DFT results

CuGe2Ti in P4/nmm by r²SCAN -> imaginary part of the dielectric constant due to interband transitions at 3 eV 20, imaginary part of the dielectric constant due to interband transitions at 5 eV 11